Computed values

Ba₃Nb₄O₂₁Ti₄ in C2/c, no. 15 / hybrid DFT (HSE06) / calculated band gap Eg 3.5 eV
AgIn5Se8 in P-42m, Sn on In's site, site 4m at 0 0.5 0.25 / r2SCAN+rVV10 with HSE06 band edges / number of unpaired electrons in the +1 charge state 0.00 / number of unpaired electrons in the 0 charge state 1
Mg₂O₆SbTl in R3, no. 146 / r2SCAN+rVV10 / formation energy from the elements -2.0 eV atom⁻¹
CsH₂PtRb in R3m, no. 160, v_H defect, site 3a at 0 0 0.83 / hybrid DFT (HSE06) / trap level Et − Ev (+/0) 1.42 eV / trap depth Ec − Et (+/0) 1.81 eV / trap level Et − Ev (0/−) 3.14 eV / trap depth Ec − Et (0/−) 0.09 eV
B6PN3Sb2 in P3m1 / DFT (r2SCAN) / V/N 11 Å3/atom
BaBr₆Th in Pmma, no. 51, Baᵢ defect / DD-RSH-CAM (remark: further charges may be stable) / trap level Et − Ev (2+/+) 4.44 eV / trap depth Ec − Et (2+/+) 0.63 eV
Ir2GaAl in P4/mmm / DFT (PBEsol) / bulk elastic modulus 249 GPa
Au₂CuTi₂ in C2/m, no. 12 / DFT (r2SCAN) / resistivity–mean free path product along the worst axis 35.2 ×10⁻¹⁶ Ω m²
YCu5 on 3C-SiC(001) / r2SCAN with HSE06 band edges (remark: this method failed its lab check) / Schottky barrier to the conduction band 0.45 eV / Schottky barrier to the valence band 1.78 eV
ScSi₂Y₂ in P4/mbm, no. 127 / DFT (PBEsol) / bulk elastic modulus 89 GPa
tetragonal AgIn₅Se₈(001) with a CsCl-type TmTl(100) overlayer, coincidence cell 2 / r2SCAN+rVV10 / shortest interatomic distance across the interface 2.62 Å / interfacial dipole energy -1.84 eV
BaMg2Sn2 in P4/nmm / DFT (r2SCAN) / 450 nm reflectance 50 % / 550 nm reflectance 52 % / 633 nm reflectance 50 % / 650 nm reflectance 49 %
O₄Pd₂Pr in I4₁/a, no. 88 / DFT (r2SCAN) / mean Bader atomic volume of praseodymium 16.1 Å³ / mean Bader atomic volume of palladium 13.9 Å³ / mean Bader atomic volume of oxygen 11.3 Å³
Bi₂K₃PuSe₆ in C2/m, no. 12 / r2SCAN+rVV10 / Js 0.16 T
Ag₂GdO₄Y in P3̄m1, no. 164 / DFT (r2SCAN) / in-plane (ab) electron effective mass 0.94 m₀ / electron effective mass me* along the c direction 0.41 m₀
O₆S₂Sn in P3̄m1, no. 164 / DD-RSH-CAM / calculated minimum direct band gap 6.339 eV / median ħω of optical transitions 13.66 eV
BaCaZn2 in P4/mmm / DFT (r2SCAN) / average QTAIM charge of Ba 1.02 e / average QTAIM charge of Ca 1.29 e / average QTAIM charge of Zn -1.15 e
AgAl₂CuSe₄ in I4̄, no. 82, at 4 GPa / DFT-LDA / V/N 21 Å3/atom
Mn(HSO4)2·H2O in P21/c / r2SCAN+U+rVV10 / K/G 1.41 / vl 4.57 km s⁻¹ / transverse sound velocity 2.76 km s⁻¹ / Debye-averaged speed of sound 3.05 km s⁻¹ / Debye temperature (ΘD) 420 K / minimum lattice thermal conductivity 1.2 W/(m·K)
Cs₂Ge₄O₉ in P6₃/m, no. 176 / hybrid DFT (HSE06) / calculated band gap Eg 4.7 eV
NaTaO3/La0.5Bi0.5AlO3 on La0.5Bi0.5AlO3(001) / a dielectric-dependent hybrid + spin-orbit coupling (remark: this method failed a lab check: barrier for electrons) / ΔEc (La₀.₅Bi₀.₅AlO₃ relative to NaTaO₃) 0.241 eV
CuS₃SrY in Cmcm, no. 63 / hybrid DFT (HSE06) / V/N 22 Å3/atom
Ni3O4 in C2/m / r2SCAN+U / net magnetic moment μ 0.3 μ_B/atom
InPt₂Y in P6₃/mmc, no. 194 / PBEsol + spin-orbit coupling / a-axis plasma energy 4.6 eV / plasma frequency ωp along c 3.8 eV
Al₅Si in P6̄2m, no. 189, (101̄0) face, 4.2 Å film / HSE12s / calculated band gap Eg 0.0 eV
S₈Ti₃Zr in P1, no. 1 / DFT (r2SCAN) / mean nearest-neighbour (NN) distance of zirconium for a coordination number of 7 2.594 Å
AlGeP in P3m1, no. 156, v_P defect, site 1c at 2/3 1/3 0.41, in the growth that favours it most / r2SCAN with HSE06 band edges / E_f(q = +1, EF = E_VBM) 1.95 eV / E_f(q = 0, EF = E_VBM) 2.47 eV / E_f(q = -1, EF = E_VBM) 3.17 eV
BeF₅MnNa in C2/c, no. 15 / r2SCAN+U / formation energy from the elements -3.2 eV atom⁻¹
Ag₂Br₉Cs₃Mg in P3̄m1, no. 164 / r2SCAN+rVV10 / formation energy from the elements -1.3 eV atom⁻¹
AlTe₂Ti₅ in I4/mcm, no. 140 / DFT (r2SCAN) / nearest-neighbour Al–Al distance 2.62 Å / nearest-neighbour Ti–Ti distance 2.62 Å / first-neighbor distance r(Ti–Al) 2.73 Å / first-neighbor distance r(Ti–Te) 2.74 Å
Ca4As2N in I4/mmm / DFT (r2SCAN) / bare conduction-electron plasma energy Ep 2.45 eV / minimum unscreened plasma energy over polarizations 1.97 eV / lowest plasmon frequency 1.57 eV / transparency bandwidth above the plasmon resonance 1.29 eV / opaque-surface solar absorptance α_sol 68 % / light transmittance τv of a 10 nm layer 94 %
Ga₂LaSc in Cmmm, no. 65 / HISS / V/N 22 Å3/atom